First-principles data

Within r²SCAN, K2OsO2Cl4 (I4/mmm) is found to have an electrons per atom (filled shells, Cl 3p) of 5.5 and a band centre from the valence band top (filled shells, Cl 3p) of -2.39 eV.